{"compound": "TaNbP2", "space_group": "Pmm2", "system": "-1.5% biaxial strain in the (010) plane", "method": "HSE12s", "calculated band gap [eV]": 0.0}
{"compound": "RbNa2PuBr6", "space_group": "R3", "method": "r²SCAN+rVV10", "calculated band gap [eV]": 1.1}
{"compound": "orthorhombic InOF (indium oxyfluoride)", "space_group": "Pmmn", "method": "DFT-HSE06", "calculated band gap [eV]": 3.1}
{"compound": "half-Heusler LiMgSb", "space_group": "F-43m", "method": "GW (G0W0 from PBE)", "calculated band gap [eV]": 1.8}